First-principles data

LiSi2N3 (Cmc21); r2SCAN; unit-cell volume (Z = 4): 232.6 Å³
NbCo2Pd (R-3m); r2SCAN; unit cell volume (hexagonal axes, 36 atoms): 477.0 Å³
Ni15PdAl4 (P4/mmm); r2SCAN; unit cell volume (20 atoms): 222.4 Å³; volume per atom: 11.12 Å³
Pd4InBi (P-6m2); PBEsol; conventional cell volume: 103.0 Å³; number of formula units Z: 1
Sc2Te (I4/mmm); optB86b-vdW; cell volume V: 268.0 Å³; number of atoms in the cell: 12
RbPb2Nb3O10 (Pc); r2SCAN; conventional cell volume (Z = 2): 478.7 Å³; volume per atom: 14.96 Å³
Y3Au2Cd3 (P-62m); SG4; unit cell volume: 186.2 Å³; number of formula units Z: 1
Ga7AlTe8 (P3m1); rVV10; cell volume V: 506.8 Å³; number of atoms in the cell: 16
BaGeTe3 (P-1); r2SCAN (remark: doubtful: it relaxed to a cell whose proportions differ from the given one's by over 8%); volume of the conventional unit cell: 387.1 Å³; number of formula units Z: 2
V2PdCu (P4/mmm); HSE06; unit cell volume: 52.22 Å³; number of formula units Z: 1; volume per atom: 13.05 Å³
Yb3SbN (Pm-3m); r²SCAN+rVV10; conventional cell volume: 106.2 Å³; number of atoms in the cell: 5
HfTiSn2C4 (P3m1); PET-OMat-S (machine-learned potential); unit cell volume: 125.1 Å³; number of atoms in the cell: 8